Calculated properties

## Ag2CrZr2S6 (space group P2/c)
r2SCAN results
energy above the convex hull: 89 meV/atom
atomization energy per atom: 4.64 eV atom⁻¹
total DOS at the Fermi energy: 0.36 per eV per atom
band-structure Sommerfeld coefficient γ_band: 9.5 mJ/(mol K²)
crystal density: 4.80 g cm⁻³